We ran r2SCAN+D4 on CICl4 (I4/mmm) and found that its unit-cell volume (24 atoms) is 842.2 Å³ and its volume per atom is 35.09 Å³. When VOBrCl (C2) is calculated with r2SCAN+rVV10, the cell volume (16 atoms) is 318.7 Å³ and the volume per atom is 19.92 Å³. We ran PET-OMat-S (machine-learned potential) on GeScGaSe4 (I-4m2) and found that its unit cell volume (14 atoms) is 325.8 Å³. When Ta3ZrC4 (R-3m) is calculated with r²SCAN, the unit cell volume (hexagonal axes) is 276.7 Å³ and the number of formula units Z is 3. We ran r2SCAN+rVV10 on ZrInTbS5 (Cmc21) and found that its volume of the unit cell is 700.5 Å³ and its number of formula units Z is 4. When alpha-BiLi is calculated with CHGNet 0.3.0 (machine-learned potential), the unit-cell volume (2 atoms) is 49.43 Å³. When Zn4CuPd (C2/m) is calculated with PET-OMat-S (machine-learned potential), the unit cell volume (Z = 2) is 169.0 Å³ and the volume per atom is 14.09 Å³. We ran GGA-PBE on Mo3NbC3Si (Immm) and found that its unit cell volume is 191.9 Å³, its number of formula units Z is 2 and its volume per atom is 11.99 Å³. When CuMg2 (P6222) is calculated with MACE-MPA-0 (machine-learned potential), the volume of the unit cell is 328.8 Å³ and the number of formula units Z is 6. When RbO2 (I4/mmm) is calculated with GGA-PBEsol, the unit-cell volume is 112.9 Å³ and the number of formula units Z is 2. We ran r²SCAN on V7NbB8 (C2) and found that its unit cell volume (Z = 2) is 297.7 Å³ and its volume per atom is 9.303 Å³. When perovskite CaCsCl3 is calculated with GGA-PBEsol, the unit cell volume (5 atoms) is 153.7 Å³ and the volume per atom is 30.74 Å³.